DFT results

LiZrCoSi (#216)
functional: PBEsol+DMFT
largest long-lived d-shell local moment in the paramagnetic state: 0.013 Bohr magnetons
largest instantaneous d-shell moment m_inst: 1.383 Bohr magnetons

Rh5Pt4 (#139), -0.75% [110] uniaxial strain
functional: PBEsol+DMFT
largest long-lived d-shell local moment in the paramagnetic state: 0.200 Bohr magnetons
largest instantaneous d-shell moment m_inst: 1.315 Bohr magnetons
quasiparticle mass enhancement 1/Z: 1.176

MnFeSi2 (#225)
functional: PBEsol+DMFT
largest long-lived d-shell local moment in the paramagnetic state: 0.231 Bohr magnetons
largest instantaneous d-shell moment m_inst: 1.758 Bohr magnetons
quasiparticle mass enhancement 1/Z: 1.298

β-MoGe2 (#139), iron-for-germanium substitution, 1 out of 18
functional: PBEsol+DMFT
largest long-lived d-shell local moment in the paramagnetic state: 2.677 Bohr magnetons
largest instantaneous d-shell moment m_inst: 2.858 Bohr magnetons

VW3CN3 (P3m1)
functional: PBEsol+DMFT
largest long-lived d-shell local moment in the paramagnetic state: 0.113 Bohr magnetons
largest instantaneous d-shell moment m_inst: 1.727 Bohr magnetons

HfPtVS6 (#149)
functional: PBEsol+DMFT
largest long-lived d-shell local moment in the paramagnetic state: 1.079 Bohr magnetons
largest instantaneous d-shell moment m_inst: 1.932 Bohr magnetons
quasiparticle mass enhancement 1/Z: 2.001

Ru5Ge (#10), +2% strain along [010], no Poisson relaxation
functional: PBEsol+DMFT
largest long-lived d-shell local moment in the paramagnetic state: 0.242 Bohr magnetons
largest instantaneous d-shell moment m_inst: 1.591 Bohr magnetons
quasiparticle mass enhancement 1/Z: 1.242

Ti8CoPd3 (#123), (110) biaxial strain, ε = +2%
functional: PBEsol+DMFT
largest long-lived d-shell local moment in the paramagnetic state: 0.356 Bohr magnetons
largest instantaneous d-shell moment m_inst: 1.667 Bohr magnetons
quasiparticle mass enhancement 1/Z: 1.269

Gd2CuO4 (#139), -2.4% strain along [100], no Poisson relaxation
functional: PBEsol+DMFT
largest long-lived d-shell local moment in the paramagnetic state: 0.213 Bohr magnetons
largest instantaneous d-shell moment m_inst: 0.787 Bohr magnetons
quasiparticle mass enhancement 1/Z: 1.910

CaCoGe (#129), 3 GPa
functional: PBEsol+DMFT
largest long-lived d-shell local moment in the paramagnetic state: 0.214 Bohr magnetons
largest instantaneous d-shell moment m_inst: 1.397 Bohr magnetons
quasiparticle mass enhancement 1/Z: 1.263

Hf4Fe4Ir2Rh2AlIn3 (#42)
functional: PBEsol+DMFT
largest long-lived d-shell local moment in the paramagnetic state: 0.315 Bohr magnetons
largest instantaneous d-shell moment m_inst: 1.734 Bohr magnetons
quasiparticle mass enhancement 1/Z: 1.574

Mn2CoZn (#99), (100) biaxial strain, ε = +0.75%
functional: PBEsol+DMFT
largest long-lived d-shell local moment in the paramagnetic state: 3.536 Bohr magnetons
largest instantaneous d-shell moment m_inst: 3.674 Bohr magnetons

CoAsS (010) (#31), thickness t = 13.6 Å
functional: PBEsol+DMFT
largest long-lived d-shell local moment in the paramagnetic state: 0.309 Bohr magnetons
largest instantaneous d-shell moment m_inst: 1.429 Bohr magnetons
quasiparticle mass enhancement 1/Z: 1.435

Co4Cu (#87), in the Ir4Cu lattice
functional: PBEsol+DMFT
largest long-lived d-shell local moment in the paramagnetic state: 1.657 Bohr magnetons
largest instantaneous d-shell moment m_inst: 1.897 Bohr magnetons

CoPdAg2In (#156), (0001) biaxial strain, ε = +0.8%
functional: PBEsol+DMFT
largest long-lived d-shell local moment in the paramagnetic state: 1.890 Bohr magnetons
largest instantaneous d-shell moment m_inst: 1.969 Bohr magnetons

V3FePt12 (#123), gold-for-platinum substitution (site 2 of 5), 8.33% Au doping
functional: PBEsol+DMFT
largest long-lived d-shell local moment in the paramagnetic state: 2.777 Bohr magnetons
largest instantaneous d-shell moment m_inst: 2.892 Bohr magnetons